DFT results

compound & space group & theory & remark & result \\
\hline
Sn2S3 & P21/m & r2SCAN+SOC & The undoped crystal's own electrons and holes change the coefficient by 10 μV/K or more up to 10¹⁸ per cm³ at 600 K and up to 10¹⁹ at 900 K, and the second set's often at heavier doping and lower temperature too. Those values, of which some even have their sign reversed, hang on the gap, and on giving electrons and holes the same relaxation time. r2SCAN usually makes a gap too narrow. HSE06 gives these bands a gap of 0.95 eV & ratio of electrical conductivity to relaxation time along the highest-conductivity axis at 600 K without doping 0.046 ×10¹⁸ per Ω m s; ratio of electrical conductivity to relaxation time along the highest-conductivity axis at 900 K without doping 0.46 ×10¹⁸ per Ω m s; undoped electrical conductivity normalised by relaxation time τ (second principal axis, 300 K) 3.8e-05 ×10¹⁸ per Ω m s; undoped electrical conductivity normalised by relaxation time τ (second principal axis, 600 K) 0.029 ×10¹⁸ per Ω m s; undoped electrical conductivity normalised by relaxation time τ (second principal axis, 900 K) 0.37 ×10¹⁸ per Ω m s \\
HoD3-type TbH$_{3}$ & - & hybrid DFT (HSE06) & - & undoped electrical conductivity over relaxation time at 300 K 0.0050 ×10¹⁸ per Ω m s; undoped electrical conductivity over relaxation time at 600 K 0.18 ×10¹⁸ per Ω m s; undoped electrical conductivity over relaxation time at 900 K 0.75 ×10¹⁸ per Ω m s \\
AgIn2PSe2 & I-4m2 & r2SCAN+SOC & The undoped crystal's own electrons and holes change the coefficient by 10 μV/K or more up to 10¹⁹ per cm³ at 600 K and up to 10¹⁹ at 900 K, and the second set's often at heavier doping and lower temperature too. Those values, of which some even have their sign reversed, hang on the gap, and on giving electrons and holes the same relaxation time. r2SCAN usually makes a gap too narrow. HSE06 gives these bands a gap of 0.81 eV & a-axis electrical conductivity per relaxation time σ/τ of the undoped material at 300 K 0.0022 ×10¹⁸ per Ω m s; a-axis electrical conductivity per relaxation time σ/τ of the undoped material at 600 K 0.17 ×10¹⁸ per Ω m s; a-axis electrical conductivity per relaxation time σ/τ of the undoped material at 900 K 0.88 ×10¹⁸ per Ω m s; ratio of c-axis electrical conductivity to relaxation time at 300 K without doping 0.0016 ×10¹⁸ per Ω m s; ratio of c-axis electrical conductivity to relaxation time at 600 K without doping 0.13 ×10¹⁸ per Ω m s; ratio of c-axis electrical conductivity to relaxation time at 900 K without doping 0.66 ×10¹⁸ per Ω m s \\
Ag2InGaTe4 & I-4 & HSE06+SOC & - & undoped electrical conductivity over relaxation time at 600 K 0.00031 ×10¹⁸ per Ω m s; undoped electrical conductivity over relaxation time at 900 K 0.012 ×10¹⁸ per Ω m s \\
beta-BaZn$_{2}$As$_{2}$ & - & HSE06+SOC & - & undoped electrical conductivity over relaxation time at 300 K 0.0058 ×10¹⁸ per Ω m s; undoped electrical conductivity over relaxation time at 600 K 0.21 ×10¹⁸ per Ω m s; undoped electrical conductivity over relaxation time at 900 K 0.89 ×10¹⁸ per Ω m s \\
Ag$_{3}$Hg$_{2}$In$_{3}$Te$_{8}$ & P$\bar{4}$, #81 & r2SCAN+SOC & The undoped crystal's own electrons and holes change the coefficient by 10 μV/K or more up to 10¹⁸ per cm³ at 300 K, up to 10¹⁹ at 600 K and up to 10¹⁹ at 900 K, and the second set's often at heavier doping and lower temperature too. Those values, of which some even have their sign reversed, hang on the gap, and on giving electrons and holes the same relaxation time. r2SCAN usually makes a gap too narrow. HSE06 gives these bands a gap of 0.48 eV & a-axis electrical conductivity per relaxation time σ/τ of the undoped material at 300 K 0.096 ×10¹⁸ per Ω m s; a-axis electrical conductivity per relaxation time σ/τ of the undoped material at 600 K 0.56 ×10¹⁸ per Ω m s; a-axis electrical conductivity per relaxation time σ/τ of the undoped material at 900 K 1.3 ×10¹⁸ per Ω m s; ratio of c-axis electrical conductivity to relaxation time at 600 K without doping 0.60 ×10¹⁸ per Ω m s; ratio of c-axis electrical conductivity to relaxation time at 900 K without doping 1.4 ×10¹⁸ per Ω m s \\
MgCd$_{2}$O$_{3}$ & Cc, #9 & r2SCAN+SOC & The undoped crystal's own electrons and holes change the coefficient by 10 μV/K or more up to 10¹⁸ per cm³ at 900 K, and the second set's often at heavier doping and lower temperature too. Those values hang on the gap, and on giving electrons and holes the same relaxation time. r2SCAN usually makes a gap too narrow. HSE06 gives these bands a gap of 2.01 eV & ratio of electrical conductivity to relaxation time along the highest-conductivity axis at 600 K without doping 0.00037 ×10¹⁸ per Ω m s; ratio of electrical conductivity to relaxation time along the highest-conductivity axis at 900 K without doping 0.021 ×10¹⁸ per Ω m s; undoped electrical conductivity normalised by relaxation time τ (second principal axis, 600 K) 0.00035 ×10¹⁸ per Ω m s; undoped electrical conductivity normalised by relaxation time τ (second principal axis, 900 K) 0.020 ×10¹⁸ per Ω m s; undoped σ/τ along the least conducting axis at 600 K 0.00035 ×10¹⁸ per Ω m s; undoped σ/τ along the least conducting axis at 900 K 0.020 ×10¹⁸ per Ω m s \\
stannite-type Cu$_{2}$CdSnTe$_{4}$ & - & r2SCAN+SOC & The undoped crystal's own electrons and holes change the coefficient by 10 μV/K or more up to 10¹⁹ per cm³ at 300 K, up to 10²⁰ at 600 K and up to 10²⁰ at 900 K, and the second set's often at heavier doping and lower temperature too. Those values, of which some even have their sign reversed, hang on the gap, and on giving electrons and holes the same relaxation time. r2SCAN usually makes a gap too narrow. HSE06 gives these bands a gap of 0.51 eV & a-axis electrical conductivity per relaxation time σ/τ of the undoped material at 300 K 0.48 ×10¹⁸ per Ω m s; a-axis electrical conductivity per relaxation time σ/τ of the undoped material at 600 K 2.1 ×10¹⁸ per Ω m s; a-axis electrical conductivity per relaxation time σ/τ of the undoped material at 900 K 4.6 ×10¹⁸ per Ω m s; ratio of c-axis electrical conductivity to relaxation time at 300 K without doping 0.49 ×10¹⁸ per Ω m s; ratio of c-axis electrical conductivity to relaxation time at 600 K without doping 2.1 ×10¹⁸ per Ω m s; ratio of c-axis electrical conductivity to relaxation time at 900 K without doping 4.2 ×10¹⁸ per Ω m s \\
wurtzite AlSb & P63mc & r2SCAN+SOC & The undoped crystal's own electrons and holes change the coefficient by 10 μV/K or more up to 10¹⁸ per cm³ at 900 K, and the second set's often at heavier doping and lower temperature too. Those values hang on the gap, and on giving electrons and holes the same relaxation time. r2SCAN usually makes a gap too narrow. HSE06 gives these bands a gap of 1.42 eV & a-axis electrical conductivity per relaxation time σ/τ of the undoped material at 900 K 0.0096 ×10¹⁸ per Ω m s; ratio of c-axis electrical conductivity to relaxation time at 900 K without doping 0.0059 ×10¹⁸ per Ω m s \\
ZnWN$_{2}$ & P6$_{3}$/mmc, #194 & r2SCAN+SOC & The undoped crystal's own electrons and holes change the coefficient by 10 μV/K or more up to 10¹⁸ per cm³ at 600 K and up to 10¹⁹ at 900 K, and the second set's often at heavier doping and lower temperature too. Those values, of which some even have their sign reversed, hang on the gap, and on giving electrons and holes the same relaxation time. r2SCAN usually makes a gap too narrow. HSE06 gives these bands a gap of 0.95 eV & a-axis electrical conductivity per relaxation time σ/τ of the undoped material at 600 K 0.063 ×10¹⁸ per Ω m s; a-axis electrical conductivity per relaxation time σ/τ of the undoped material at 900 K 0.54 ×10¹⁸ per Ω m s; ratio of c-axis electrical conductivity to relaxation time at 300 K without doping 0.00024 ×10¹⁸ per Ω m s; ratio of c-axis electrical conductivity to relaxation time at 600 K without doping 0.074 ×10¹⁸ per Ω m s; ratio of c-axis electrical conductivity to relaxation time at 900 K without doping 0.64 ×10¹⁸ per Ω m s \\
Cu$_{2}$SiSe$_{3}$ & Cmc2$_{1}$, #36 & HSE06+SOC & - & a-axis electrical conductivity per relaxation time σ/τ of the undoped material at 900 K 0.00020 ×10¹⁸ per Ω m s; conductivity-to-relaxation-time ratio (undoped, b direction, 900 K) 0.00023 ×10¹⁸ per Ω m s; ratio of c-axis electrical conductivity to relaxation time at 900 K without doping 0.00035 ×10¹⁸ per Ω m s \\
Zn$_{2}$OSe & I$\bar{4}$2d, #122 & r2SCAN+SOC & The undoped crystal's own electrons and holes change the coefficient by 10 μV/K or more up to 10¹⁸ per cm³ at 900 K, and the second set's often at heavier doping and lower temperature too. Those values hang on the gap, and on giving electrons and holes the same relaxation time. r2SCAN usually makes a gap too narrow. HSE06 gives these bands a gap of 1.80 eV & undoped electrical conductivity over relaxation time at 900 K 0.012 ×10¹⁸ per Ω m s \\
Tl$_{2}$HgSnSe$_{4}$ & I$\bar{4}$2m, #121 & r2SCAN+SOC & The undoped crystal's own electrons and holes change the coefficient by 10 μV/K or more up to 10¹⁹ per cm³ at 900 K, and the second set's often at heavier doping and lower temperature too. Those values hang on the gap, and on giving electrons and holes the same relaxation time. r2SCAN usually makes a gap too narrow. HSE06 gives these bands a gap of 0.91 eV & undoped electrical conductivity over relaxation time at 600 K 0.0040 ×10¹⁸ per Ω m s; undoped electrical conductivity over relaxation time at 900 K 0.083 ×10¹⁸ per Ω m s \\
BaAlGeF & P4/nmm, #129 & HSE06+SOC & - & undoped electrical conductivity over relaxation time at 300 K 38 ×10¹⁸ per Ω m s; undoped electrical conductivity over relaxation time at 600 K 44 ×10¹⁸ per Ω m s; undoped electrical conductivity over relaxation time at 900 K 48 ×10¹⁸ per Ω m s \\
ErAgSn & P6$_{3}$mc, #186 & r2SCAN+SOC & The undoped crystal's own electrons and holes change the coefficient by 10 μV/K or more up to 10²⁰ per cm³ at 300 K, up to 10²⁰ at 600 K and up to 10²¹ at 900 K, and the second set's often at heavier doping and lower temperature too. Those values, of which some even have their sign reversed, hang on the overlap, and on giving electrons and holes the same relaxation time. r2SCAN can close a real gap. In the DFT code and without spin-orbit coupling, HSE06 gives these bands no gap & undoped electrical conductivity over relaxation time at 300 K 81 ×10¹⁸ per Ω m s; undoped electrical conductivity over relaxation time at 600 K 81 ×10¹⁸ per Ω m s; undoped electrical conductivity over relaxation time at 900 K 82 ×10¹⁸ per Ω m s \\
K$_{2}$CdPb & Cmcm, #63 & r2SCAN+SOC & The undoped crystal's own electrons and holes change the coefficient by 10 μV/K or more up to 10¹⁸ per cm³ at 300 K, up to 10²⁰ at 600 K and up to 10²⁰ at 900 K, and the second set's often at heavier doping and lower temperature too. Those values, of which some even have their sign reversed, hang on the gap, and on giving electrons and holes the same relaxation time. r2SCAN usually makes a gap too narrow. HSE06 gives these bands a gap of 0.36 eV & ratio of c-axis electrical conductivity to relaxation time at 300 K without doping 0.068 ×10¹⁸ per Ω m s; ratio of c-axis electrical conductivity to relaxation time at 600 K without doping 2.2 ×10¹⁸ per Ω m s; ratio of c-axis electrical conductivity to relaxation time at 900 K without doping 9.2 ×10¹⁸ per Ω m s \\
Y$_{3}$In$_{3}$ZrSe$_{8}$ & R$\bar{3}$m, #166 & r2SCAN+SOC & The undoped crystal's own electrons and holes change the coefficient by 10 μV/K or more up to 10¹⁸ per cm³ at 300 K, up to 10¹⁹ at 600 K and up to 10¹⁹ at 900 K, and the second set's often at heavier doping and lower temperature too. Those values hang on the gap, and on giving electrons and holes the same relaxation time. r2SCAN usually makes a gap too narrow. HSE06 gives these bands a gap of 0.48 eV & a-axis electrical conductivity per relaxation time σ/τ of the undoped material at 300 K 0.025 ×10¹⁸ per Ω m s; a-axis electrical conductivity per relaxation time σ/τ of the undoped material at 600 K 0.47 ×10¹⁸ per Ω m s; a-axis electrical conductivity per relaxation time σ/τ of the undoped material at 900 K 1.5 ×10¹⁸ per Ω m s; ratio of c-axis electrical conductivity to relaxation time at 300 K without doping 0.043 ×10¹⁸ per Ω m s; ratio of c-axis electrical conductivity to relaxation time at 600 K without doping 0.81 ×10¹⁸ per Ω m s; ratio of c-axis electrical conductivity to relaxation time at 900 K without doping 2.6 ×10¹⁸ per Ω m s \\
MgGe$_{2}$Se$_{3}$ & Immm, #71 & r2SCAN+SOC & The undoped crystal's own electrons and holes change the coefficient by 10 μV/K or more up to 10¹⁹ per cm³ at 900 K, and the second set's often at heavier doping and lower temperature too. Those values hang on the gap, and on giving electrons and holes the same relaxation time. r2SCAN usually makes a gap too narrow. HSE06 gives these bands a gap of 0.88 eV & a-axis electrical conductivity per relaxation time σ/τ of the undoped material at 600 K 0.0050 ×10¹⁸ per Ω m s; a-axis electrical conductivity per relaxation time σ/τ of the undoped material at 900 K 0.12 ×10¹⁸ per Ω m s; conductivity-to-relaxation-time ratio (undoped, b direction, 600 K) 0.035 ×10¹⁸ per Ω m s; conductivity-to-relaxation-time ratio (undoped, b direction, 900 K) 0.59 ×10¹⁸ per Ω m s; ratio of c-axis electrical conductivity to relaxation time at 600 K without doping 0.0044 ×10¹⁸ per Ω m s; ratio of c-axis electrical conductivity to relaxation time at 900 K without doping 0.092 ×10¹⁸ per Ω m s \\
PdPtS$_{2}$ & Pmmm, #47 & HSE06+SOC & - & a-axis electrical conductivity per relaxation time σ/τ of the undoped material at 600 K 0.00059 ×10¹⁸ per Ω m s; a-axis electrical conductivity per relaxation time σ/τ of the undoped material at 900 K 0.031 ×10¹⁸ per Ω m s; conductivity-to-relaxation-time ratio (undoped, b direction, 600 K) 0.00035 ×10¹⁸ per Ω m s; conductivity-to-relaxation-time ratio (undoped, b direction, 900 K) 0.017 ×10¹⁸ per Ω m s; ratio of c-axis electrical conductivity to relaxation time at 600 K without doping 0.00098 ×10¹⁸ per Ω m s; ratio of c-axis electrical conductivity to relaxation time at 900 K without doping 0.045 ×10¹⁸ per Ω m s \\
defect zincblende Si$_{3}$P$_{4}$ & - & HSE06+SOC & - & undoped electrical conductivity over relaxation time at 600 K 0.00079 ×10¹⁸ per Ω m s; undoped electrical conductivity over relaxation time at 900 K 0.042 ×10¹⁸ per Ω m s \\
orthorhombic antiperovskite Ca$_{3}$GeO & Pnma, #62 & r2SCAN+SOC & The undoped crystal's own electrons and holes change the coefficient by 10 μV/K or more up to 10¹⁸ per cm³ at 600 K and up to 10¹⁹ at 900 K, and the second set's often at heavier doping and lower temperature too. Those values hang on the gap, and on giving electrons and holes the same relaxation time. r2SCAN usually makes a gap too narrow. HSE06 gives these bands a gap of 0.65 eV & undoped electrical conductivity over relaxation time at 600 K 0.094 ×10¹⁸ per Ω m s; undoped electrical conductivity over relaxation time at 900 K 0.62 ×10¹⁸ per Ω m s \\
CuAlGeTe$_{4}$ & I$\bar{4}$, #82 & HSE06+SOC & - & undoped electrical conductivity over relaxation time at 300 K 1.5e-05 ×10¹⁸ per Ω m s; undoped electrical conductivity over relaxation time at 600 K 0.011 ×10¹⁸ per Ω m s; undoped electrical conductivity over relaxation time at 900 K 0.13 ×10¹⁸ per Ω m s \\
MgCdTe$_{2}$ & P3m1, #156 & r2SCAN+SOC & - & undoped electrical conductivity over relaxation time at 900 K 0.00015 ×10¹⁸ per Ω m s \\
Sc3RhC4 & C2/m & r2SCAN+SOC & The undoped crystal's own electrons and holes change the coefficient by 10 μV/K or more up to 10²¹ per cm³ at 300 K, up to 10²¹ at 600 K and up to 10²¹ at 900 K, and the second set's often at heavier doping and lower temperature too. Those values hang on the overlap, and on giving electrons and holes the same relaxation time. r2SCAN can close a real gap & undoped σ/τ along the least conducting axis at 300 K 35 ×10¹⁸ per Ω m s; undoped σ/τ along the least conducting axis at 600 K 37 ×10¹⁸ per Ω m s; undoped σ/τ along the least conducting axis at 900 K 39 ×10¹⁸ per Ω m s \\
ZrNiSi & Pnma, #62 & r2SCAN+SOC & The undoped crystal's own electrons and holes change the coefficient by 10 μV/K or more up to 10²¹ per cm³ at 300 K, up to 10²¹ at 600 K and up to 10²¹ at 900 K, and the second set's often at heavier doping and lower temperature too. Those values, of which some even have their sign reversed, hang on the overlap, and on giving electrons and holes the same relaxation time. HSE06 gives these bands no gap & undoped electrical conductivity over relaxation time at 300 K 28 ×10¹⁸ per Ω m s; undoped electrical conductivity over relaxation time at 600 K 34 ×10¹⁸ per Ω m s; undoped electrical conductivity over relaxation time at 900 K 43 ×10¹⁸ per Ω m s \\
YTa$_{3}$N$_{6}$ & P2$_{1}$/m, #11 & HSE06+SOC & - & ratio of electrical conductivity to relaxation time along the highest-conductivity axis at 600 K without doping 2.5e-05 ×10¹⁸ per Ω m s; ratio of electrical conductivity to relaxation time along the highest-conductivity axis at 900 K without doping 0.0032 ×10¹⁸ per Ω m s; undoped electrical conductivity normalised by relaxation time τ (second principal axis, 600 K) 2e-05 ×10¹⁸ per Ω m s; undoped electrical conductivity normalised by relaxation time τ (second principal axis, 900 K) 0.0023 ×10¹⁸ per Ω m s; undoped σ/τ along the least conducting axis at 600 K 7.9e-06 ×10¹⁸ per Ω m s; undoped σ/τ along the least conducting axis at 900 K 0.00098 ×10¹⁸ per Ω m s \\
InTe & R3m, #160 & HSE06+SOC & - & a-axis electrical conductivity per relaxation time σ/τ of the undoped material at 600 K 0.00047 ×10¹⁸ per Ω m s; a-axis electrical conductivity per relaxation time σ/τ of the undoped material at 900 K 0.017 ×10¹⁸ per Ω m s; ratio of c-axis electrical conductivity to relaxation time at 600 K without doping 0.0012 ×10¹⁸ per Ω m s; ratio of c-axis electrical conductivity to relaxation time at 900 K without doping 0.039 ×10¹⁸ per Ω m s \\
orthorhombic Ru$_{2}$Si$_{3}$ & - & r2SCAN+SOC & The undoped crystal's own electrons and holes change the coefficient by 10 μV/K or more up to 10¹⁸ per cm³ at 900 K, and the second set's often at heavier doping and lower temperature too. Those values hang on the gap, and on giving electrons and holes the same relaxation time. HSE06 gives these bands a gap of 1.08 eV & a-axis electrical conductivity per relaxation time σ/τ of the undoped material at 600 K 0.0050 ×10¹⁸ per Ω m s; a-axis electrical conductivity per relaxation time σ/τ of the undoped material at 900 K 0.067 ×10¹⁸ per Ω m s; conductivity-to-relaxation-time ratio (undoped, b direction, 600 K) 0.014 ×10¹⁸ per Ω m s; conductivity-to-relaxation-time ratio (undoped, b direction, 900 K) 0.19 ×10¹⁸ per Ω m s; ratio of c-axis electrical conductivity to relaxation time at 600 K without doping 0.0094 ×10¹⁸ per Ω m s; ratio of c-axis electrical conductivity to relaxation time at 900 K without doping 0.14 ×10¹⁸ per Ω m s \\
AgZnInTe$_{3}$ & Cm, #8 & HSE06+SOC & - & undoped electrical conductivity over relaxation time at 600 K 0.00054 ×10¹⁸ per Ω m s; undoped electrical conductivity over relaxation time at 900 K 0.017 ×10¹⁸ per Ω m s \\
α-Ce(SO$_{4}$)$_{2}$·4H$_{2}$O & - & r2SCAN+SOC & The undoped crystal's own electrons and holes change the coefficient by 10 μV/K or more up to 10¹⁸ per cm³ at 900 K, and the second set's often at heavier doping and lower temperature too. Those values hang on the gap, and on giving electrons and holes the same relaxation time. r2SCAN usually makes a gap too narrow. HSE06 gives these bands a gap of 2.56 eV; The holes are so heavy that they may hop rather than move in bands, which the calculation assumes & a-axis electrical conductivity per relaxation time σ/τ of the undoped material at 900 K 0.0020 ×10¹⁸ per Ω m s; conductivity-to-relaxation-time ratio (undoped, b direction, 900 K) 0.0013 ×10¹⁸ per Ω m s \\
BiSb3Te6 & R3m & HSE06+SOC & - & a-axis electrical conductivity per relaxation time σ/τ of the undoped material at 300 K 0.25 ×10¹⁸ per Ω m s; a-axis electrical conductivity per relaxation time σ/τ of the undoped material at 600 K 2.0 ×10¹⁸ per Ω m s; a-axis electrical conductivity per relaxation time σ/τ of the undoped material at 900 K 4.9 ×10¹⁸ per Ω m s \\
NbOI$_{3}$ & C2, #5 & r2SCAN+SOC & The undoped crystal's own electrons and holes change the coefficient by 10 μV/K or more up to 10¹⁹ per cm³ at 900 K, and the second set's often at heavier doping and lower temperature too. Those values hang on the gap, and on giving electrons and holes the same relaxation time. r2SCAN usually makes a gap too narrow. HSE06 gives these bands a gap of 1.42 eV & ratio of electrical conductivity to relaxation time along the highest-conductivity axis at 600 K without doping 0.0046 ×10¹⁸ per Ω m s; ratio of electrical conductivity to relaxation time along the highest-conductivity axis at 900 K without doping 0.14 ×10¹⁸ per Ω m s; undoped electrical conductivity normalised by relaxation time τ (second principal axis, 600 K) 0.0011 ×10¹⁸ per Ω m s; undoped electrical conductivity normalised by relaxation time τ (second principal axis, 900 K) 0.027 ×10¹⁸ per Ω m s; undoped σ/τ along the least conducting axis at 600 K 0.00041 ×10¹⁸ per Ω m s; undoped σ/τ along the least conducting axis at 900 K 0.013 ×10¹⁸ per Ω m s \\